{"compound": "Co2Sb3", "space_group": "R-3c", "method": "DFT (PBEsol)", "cell volume (hexagonal axes) [Å³]": 559.9, "number of formula units Z": 6, "volume per atom [Å³]": 18.66}
{"compound": "CoAlSi", "space_group": "I4/mmm", "method": "DFT (r2SCAN)", "cell volume (12 atoms) [Å³]": 164.0}
{"compound": "bismuthinite (Bi₂S₃)", "method": "PET-MAD-S 1.6+D3(BJ) (machine-learned potential)", "cell volume [Å³]": 499.3, "number of formula units Z": 4}
{"compound": "3R graphite (C)", "method": "vdW-DF", "cell volume (hexagonal axes, 6 atoms) [Å³]": 52.63, "volume per atom [Å³]": 8.771}
{"compound": "PdCuSn4", "space_group": "P4/mmm", "method": "DFT (r2SCAN)", "cell volume (6 atoms) [Å³]": 134.3, "volume per atom [Å³]": 22.39}
{"compound": "Ba3CaMg2Ge3", "space_group": "P21/m", "method": "DFT (PBE)", "cell volume [Å³]": 553.9, "number of atoms in the cell": 18, "volume per atom [Å³]": 30.77}
{"compound": "CaNi₂CuZn₂", "space_group": "Cmmm", "method": "DFT (r2SCAN)", "cell volume [Å³]": 178.8, "number of formula units Z": 2, "volume per atom [Å³]": 14.90}
{"compound": "KSbO₂", "space_group": "C2/c", "method": "DFT (r2SCAN)", "cell volume [Å³]": 301.5, "number of atoms in the cell": 16, "volume per atom [Å³]": 18.84}
{"compound": "KBrI₆", "space_group": "R3̄m", "method": "DFT (LDA)", "remark": "doubtful: it relaxed to a cell whose proportions differ from the given one's by over 8%", "cell volume (hexagonal axes) [Å³]": 1012, "number of atoms in the cell": 24}
{"compound": "Co₃PdPtNi₃", "space_group": "Fmmm", "method": "EAM (force field)", "cell volume [Å³]": 759.6, "number of atoms in the cell": 64}
{"compound": "Ta₄Cu₃AgAl₄", "space_group": "P2/m", "method": "DFT (PBEsol)", "cell volume (12 atoms) [Å³]": 175.5}
{"compound": "B₄N₂PAs", "space_group": "R3m", "method": "DFT (PBEsol)", "cell volume (hexagonal axes) [Å³]": 219.0, "number of formula units Z": 3}
{"compound": "BaSrScTiO₆", "space_group": "F4̄3m", "method": "OFR2", "cell volume [Å³]": 524.0, "number of atoms in the cell": 40}
{"compound": "ordered GeS₀.₅Se₀.₅", "space_group": "P4/mmm", "method": "PET-OMat-S (machine-learned potential)", "cell volume (4 atoms) [Å³]": 86.06, "volume per atom [Å³]": 21.52}
{"compound": "HfO(SO₄)", "space_group": "C2/c", "method": "DFT (r2SCAN)", "cell volume [Å³]": 756.0, "number of formula units Z": 8, "volume per atom [Å³]": 13.50}
{"compound": "SrLa3LiMg", "space_group": "I4/mmm", "method": "PET-OMat-S (machine-learned potential)", "cell volume [Å³]": 849.6, "number of atoms in the cell": 24, "volume per atom [Å³]": 35.40}
{"compound": "SrPtSb", "space_group": "P6̄m2", "method": "MACE-MPA-0 (machine-learned potential)", "cell volume [Å³]": 82.06, "number of formula units Z": 1}
{"compound": "NpO₃", "space_group": "Pnma", "method": "DFT (r2SCAN)", "cell volume [Å³]": 276.6, "number of formula units Z": 4}
{"compound": "Co₅As", "space_group": "Cmmm", "method": "DFT (PBEsol)", "cell volume (Z = 2) [Å³]": 128.8}
{"compound": "NiGe", "space_group": "Pmmn", "method": "DFT (LDA)", "cell volume [Å³]": 49.66, "number of atoms in the cell": 4}
{"compound": "Ga₂PSb", "space_group": "R3̄m", "method": "DFT (PBE)", "cell volume (hexagonal axes) [Å³]": 248.4, "number of formula units Z": 3}
{"compound": "PbSi3CGe3", "space_group": "R3m", "method": "DFT (r2SCAN)", "cell volume (hexagonal axes, Z = 3) [Å³]": 494.9}
{"compound": "RbHf₈Nb₃N₁₂", "space_group": "P6̄m2", "method": "DFT (r2SCAN)", "cell volume [Å³]": 287.8, "number of atoms in the cell": 24, "volume per atom [Å³]": 11.99}
{"compound": "PtCuAl3", "space_group": "I4mm", "method": "PET-OMat-S (machine-learned potential)", "cell volume (Z = 2) [Å³]": 147.1}
{"compound": "Pb2TiSnO6", "space_group": "Amm2", "method": "DFT (PBE)", "cell volume [Å³]": 276.6, "number of formula units Z": 2}
{"compound": "AgCd₂GaO₄", "space_group": "P2/m", "method": "MACE-MPA-0 (machine-learned potential)", "cell volume (Z = 1) [Å³]": 103.1}
{"compound": "PaSnGe", "space_group": "Cmcm", "method": "DFT (r2SCAN)", "cell volume (12 atoms) [Å³]": 285.8}
{"compound": "Na₂BiOF₅", "space_group": "I4mm", "method": "DFT (PBEsol)", "cell volume [Å³]": 311.2, "number of atoms in the cell": 18}
{"compound": "1T-ZrTe2", "space_group": "P-3m1", "method": "r²SCAN+rVV10", "cell volume [Å³]": 92.73, "number of atoms in the cell": 3}
{"compound": "C₁₂H₈Br₂CoN₄", "space_group": "Pnnm", "method": "r²SCAN+rVV10", "cell volume [Å³]": 706.9, "number of atoms in the cell": 54}
{"compound": "K₆InAuS₄", "space_group": "R3̄", "method": "PET-OMat-S (machine-learned potential)", "cell volume (hexagonal axes) [Å³]": 1263, "number of atoms in the cell": 36, "volume per atom [Å³]": 35.07}
{"compound": "Tm₃Fe₄Ge₄", "space_group": "Immm", "method": "DFT (r2SCAN)", "cell volume (22 atoms) [Å³]": 375.8}